First-principles data

Cs2Cu3O4 (R-3m) | r2SCAN (remark: the magnetic order is undecided) | site magnetic moment (max.): 0.57 Bohr magnetons | spontaneous magnetization: 0.21 T | energy of the lowest non-ferromagnetic order relative to the ferromagnetic state: 0.0 meV per magnetic atom
MgCdV₂O₆ (P2₁/m, monoclinic) | r2SCAN | site magnetic moment (max.): 0.71 Bohr magnetons | spontaneous magnetization: 0.19 T | energy of the lowest non-ferromagnetic order relative to the ferromagnetic state: 1 meV per magnetic atom
NiMn₂PtO₆ (Cmmm, orthorhombic) | r²SCAN+U | site magnetic moment (max.): 2.89 Bohr magnetons | spontaneous magnetization: 0.49 T | absolute value of the spin polarization at EF: 82 % | energy of the lowest non-ferromagnetic order relative to the ferromagnetic state: -10 meV per magnetic atom
Mn₂VOF₅ (Pmn2₁, orthorhombic) | r²SCAN+U (remark: the magnetic order is undecided) | site magnetic moment (max.): 4.14 Bohr magnetons | spontaneous magnetization: 0.21 T | energy of the lowest non-ferromagnetic order relative to the ferromagnetic state: -12 meV per magnetic atom
FeCl3 (Pnnm) | r²SCAN+U+rVV10 | site magnetic moment (max.): 4.01 Bohr magnetons | spontaneous magnetization: 0.00 T | energy of the lowest non-ferromagnetic order relative to the ferromagnetic state: -87.1 meV per magnetic atom; vs experiment: FeCl3 (R-3): ordered moment 4.3 μB (for Fe, 4.2 K)
CuCrP₂Se₆ (R3, rhombohedral) | PBE | site magnetic moment (max.): 2.74 Bohr magnetons | spontaneous magnetization: 0.13 T | energy of the lowest non-ferromagnetic order relative to the ferromagnetic state: 0.0 meV per magnetic atom
Mn₅VO₈ (P1̄, triclinic) | r²SCAN+U (remark: the magnetic order is undecided) | site magnetic moment (max.): 4.03 Bohr magnetons | spontaneous magnetization: 0.15 T | energy of the lowest non-ferromagnetic order relative to the ferromagnetic state: -23 meV per magnetic atom
CeNiCl₆ (R3̄, rhombohedral) | r²SCAN+U (remark: the magnetic order is undecided) | site magnetic moment (max.): 1.69 Bohr magnetons | spontaneous magnetization: 0.12 T | energy of the lowest non-ferromagnetic order relative to the ferromagnetic state: 0.0 meV per magnetic atom
Na₂MnS₃ (C2/m, monoclinic) | r2SCAN | site magnetic moment (max.): 3.05 Bohr magnetons | spontaneous magnetization: 0.00 T | energy of the lowest non-ferromagnetic order relative to the ferromagnetic state: -18 meV per magnetic atom
RbCoI₃ (Pm3̄m, cubic) | r²SCAN+rVV10 | site magnetic moment (max.): 2.40 Bohr magnetons | spontaneous magnetization: 0.00 T
Ti₄CCl₄ (P2/m, monoclinic) | r²SCAN+D4 | site magnetic moment (max.): 0.51 Bohr magnetons | spontaneous magnetization: 0.00 T | absolute value of the spin polarization at EF: 0.0 % | energy of the lowest non-ferromagnetic order relative to the ferromagnetic state: -3 meV per magnetic atom
TaMoO₄ (P4̄2₁m, tetragonal) | r²SCAN+U | site magnetic moment (max.): 1.72 Bohr magnetons | spontaneous magnetization: 0.00 T | energy of the lowest non-ferromagnetic order relative to the ferromagnetic state: -8 meV per magnetic atom